When Ti3V (Cmcm) is calculated with DFT (r2SCAN), the volume of the unit cell is 269.6 Å³, the number of formula units Z is 4 and the volume per atom is 16.85 Å³. We ran PET-OMat-S (machine-learned potential) on In4Ga4P5As3 (Cm) and found that its conventional cell volume (32 atoms) is 789.7 Å³.